Calculated properties

Q: What does PET-OMAD-S (machine-learned potential) give for HfZrSi2As2 (space group P4mm, tetragonal)?
A: The unit cell volume is 104.9 Å³ and the number of atoms in the cell is 6.

Q: What does HSE06+D3 give for Li4NbS2Cl3 (space group P-6m2, hexagonal)?
A: The unit cell volume is 148.6 Å³ and the number of atoms in the cell is 10.

Q: What does PBE give for CsMnI3 (space group P63/mmc)?
A: The unit cell volume (10 atoms) is 422.6 Å³.

Q: What does PBEsol give for YRh2Zn3 (space group Cmm2, orthorhombic)?
A: The unit cell volume is 193.7 Å³, the number of atoms in the cell is 12 and the volume per atom is 16.14 Å³.

Q: What does SevenNet-l3i5 (machine-learned potential) give for cubic CaHfO3?
A: The unit-cell volume (Z = 1) is 69.13 Å³.

Q: What does rVV10 give for Zr2SeTe3 (space group P-3m1, trigonal)?
A: The unit cell volume is 362.3 Å³ and the number of formula units Z is 2.

Task: estimate the LDA result for TaAl (space group R-3m, rhombohedral).
Answer: unit cell volume (hexagonal axes) 98.92 Å³, number of formula units Z 3 and volume per atom 16.49 Å³

Task: estimate the HISS result for Mg2ZnV2O8 (space group C2/m, monoclinic).
Answer: volume of the conventional unit cell (26 atoms) 282.7 Å³